Task: estimate the r2SCAN with HSE06 band edges result for Ni on Nb's site in NbO(AsO4) in P4/n (remark: further charges may be stable).
Answer: number of unpaired electrons in the +2 charge state 1, number of unpaired electrons in the +1 charge state 2, number of unpaired electrons in the 0 charge state 1, number of unpaired electrons in the -1 charge state 4 and number of unpaired electrons in the -3 charge state 2

Q: What does DFT-r2SCAN give for Tb3CuSiS7 in P63 (at 300 K)?
A: The lattice thermal conductivity κL is 2.2 W/(m K), the isotopically pure lattice thermal conductivity is 2.3 W/(m K), the lattice thermal conductivity at a grain size of 100 nm is 1.5 W/(m K), the thermal diffusivity of the lattice is 1.2 mm²/s, the isochoric volumetric heat capacity is 1.83 MJ/(m³ K) and the heat-capacity-weighted anharmonic linewidth-to-frequency ratio in percent is 1.6.

Task: estimate the r2SCAN+rVV10 result for Ba2SrCaS4 in P2/m.
Answer: E_form -2.43 eV atom⁻¹

Task: estimate the DFT-r2SCAN result for AgTi4C3 in P63/mmc.
Answer: calculated Eg 0.00 eV